Simulation summary

formula, symmetry, method, interband contribution to ε_2 at 3 eV, interband contribution to ε_2 at 5 eV
GaCaGe, "P63/mmc, no. 194", r2SCAN, 20, 7.2